Simulation summary

Ca5Cu2Ag [I4/mcm] / r²SCAN / field gradient Vzz (Cu): -2.25 ×10²¹ V/m² / field gradient's asymmetry (Cu): 0.33 / quadrupole coupling size (Cu): 11.9 MHz / highest NQR line (Cu): 6.08 MHz / field gradient Vzz (Ag): -4.84 ×10²¹ V/m² / field gradient's asymmetry (Ag): 0.00
cubic cesium rubidium phosphide CsRb2P [No. 225] / GGA-PBEsol / volume: 35.8 Å³/atom